SevenNet-l3i5 (machine-learned potential) run on In2GaAlN4 in Imm2 finished: cell volume V = 218.6 Å³, number of atoms in the cell = 16
DFT (r2SCAN) run on Pt3 V1 in Pmmn, No. 59 finished: unit cell volume (Z = 2) = 116.9 Å³, volume per atom = 14.61 Å³
DFT (PBE) run on HfSnO4 in P21/m finished: unit cell volume (12 atoms) = 142.9 Å³, volume per atom = 11.91 Å³
DFT (r2SCAN) run on zircon-type HoVO4 finished: volume of the unit cell (Z = 4) = 314.6 Å³
PET-OMAD-S (machine-learned potential) run on Ga2 Te3 in Cc, No. 9 finished: unit cell volume (20 atoms) = 607.5 Å³, volume per atom = 30.37 Å³
SevenNet-0 (machine-learned potential) run on Hf1 N2 Zr1 in P4/mmm, No. 123 finished: volume of the conventional unit cell (4 atoms) = 47.99 Å³
rigid-ion Morse (force field) run on rock salt SrO finished: cell volume (8 atoms) = 136.2 Å³
DFT (r2SCAN) run on Al1 In1 Mg1 Se4 in I-4, No. 82 finished: unit cell volume (14 atoms) = 384.8 Å³, volume per atom = 27.48 Å³